Computed values

[optB86b-vdW] rhombohedral MgSc2Se (magnesium scandium selenide) [R-3m]: volume of the conventional unit cell (hexagonal axes, 12 atoms) = 272.1 Å³
[HSE06] Sr2Ti3O8 [Cmmm]: volume of the conventional unit cell (26 atoms) = 300.6 Å³
[r2SCAN+rVV10] hexagonal Ho6MnBi2 intermetallic [P-62m]: volume of the conventional unit cell = 249.4 Å³, number of atoms in the cell = 9
[r2SCAN] rhombohedral CuBeScTe3 (copper beryllium scandium telluride) [R3m]: volume of the conventional unit cell (hexagonal axes) = 448.2 Å³, number of atoms in the cell = 18
[r2SCAN] wurtzite magnesium telluride: volume of the conventional unit cell (Z = 2) = 135.3 Å³
[PBE] hexagonal LaPd2In intermetallic [P6_3/mmc]: volume of the conventional unit cell = 179.8 Å³, number of atoms in the cell = 8
[HSE06] tetragonal Ag2ZnTiS4 (silver zinc titanium sulfide) [I-4]: volume of the conventional unit cell = 352.5 Å³, number of atoms in the cell = 16
[MACE-MPA-0 (machine-learned potential)] rhombohedral dibarium nitride [R-3m]: volume of the conventional unit cell (hexagonal axes) = 322.9 Å³, number of formula units Z = 3
[HSE06] orthorhombic Be3GeSiON4 [Imm2]: volume of the conventional unit cell (20 atoms) = 166.4 Å³
[rev-vdW-DF2] trigonal ordered MoSe0.5S1.5 [P3m1]: volume of the conventional unit cell = 110.8 Å³, number of atoms in the cell = 6
[MACE-MPA-0 (machine-learned potential)] monoclinic Co2Pt2PdNi intermetallic [C2/m]: volume of the conventional unit cell (Z = 2) = 161.3 Å³
[r2SCAN] hexagonal Zr6FeAl2H10 (zirconium iron aluminum hydride) [P-62c]: volume of the conventional unit cell = 405.1 Å³, number of formula units Z = 2
[r2SCAN+rVV10] triclinic BiSbSe4 [P1]: volume of the conventional unit cell (48 atoms) = 1368 Å³
[PET-MAD-S 1.6 (machine-learned potential)] tetragonal PtCuAl6 intermetallic [P4/mmm]: volume of the conventional unit cell (8 atoms) = 116.0 Å³
[HISS] Ba3SrSi2S8 [C2]: volume of the conventional unit cell = 771.3 Å³, number of formula units Z = 2
[PBEsol] tetragonal CsBaSb (cesium barium antimonide) [P4/nmm]: volume of the conventional unit cell = 302.0 Å³, number of atoms in the cell = 6
[PBEsol] rhombohedral In3Al2AsSb4 [R3m]: volume of the conventional unit cell (hexagonal axes) = 931.3 Å³, number of formula units Z = 3
[r2SCAN] tetragonal BaAu2GaGe (barium gold gallium germanide) [I-4m2]: volume of the conventional unit cell (10 atoms) = 231.7 Å³, volume per atom = 23.17 Å³
[r2SCAN] tetragonal LaCoSi (lanthanum cobalt silicide) [P4/nmm]: volume of the conventional unit cell = 121.4 Å³, number of atoms in the cell = 6
[HSE06] monoclinic Cd2Sn2As3P [C2]: volume of the conventional unit cell = 441.8 Å³, number of formula units Z = 2
[optB88-vdW] cubic copper(I) selenide [Pn-3m]: volume of the conventional unit cell (Z = 2) = 143.5 Å³, volume per atom = 23.92 Å³
[r2SCAN] NiAuIn2 [R3m]: volume of the conventional unit cell (hexagonal axes, 12 atoms) = 234.0 Å³, volume per atom = 19.50 Å³
[r2SCAN] tetragonal RhPdGa2 intermetallic [P4/mmm]: volume of the conventional unit cell (4 atoms) = 56.36 Å³, volume per atom = 14.09 Å³
[r2SCAN+rVV10] monoclinic C12H14CuO7P2 [C2/c]: volume of the conventional unit cell = 1372 Å³, number of formula units Z = 4
[MACE-MPA-0 (machine-learned potential)] orthorhombic TiRuTaVO8 [Imm2]: volume of the conventional unit cell (Z = 2) = 269.6 Å³, volume per atom = 11.24 Å³
[r2SCAN] tetragonal La2Pd2Pt5Sb (lanthanum palladium platinum antimonide) [P4/mbm]: volume of the conventional unit cell = 383.8 Å³, number of formula units Z = 2
[r2SCAN] 6H-Ba3NiRu2O9: volume of the conventional unit cell (30 atoms) = 403.2 Å³
[HSE06] orthorhombic InAl3P4 (indium aluminum phosphide) [Pmm2]: volume of the conventional unit cell = 173.4 Å³, number of formula units Z = 1
[rev-vdW-DF2] orthorhombic PtNiSi2 (platinum nickel silicide) [Pmc2_1]: volume of the conventional unit cell = 109.3 Å³, number of atoms in the cell = 8
[PBEsol] trigonal Ca4B2O6BrCl [P3m1]: volume of the conventional unit cell = 213.8 Å³, number of formula units Z = 1
[SevenNet-0 (machine-learned potential)] Au3In [Pm-3m]: volume of the conventional unit cell (Z = 1) = 76.21 Å³
[PET-MAD-S 1.6 (machine-learned potential)] KBiS2 [R-3m]: volume of the conventional unit cell (hexagonal axes, Z = 3) = 328.8 Å³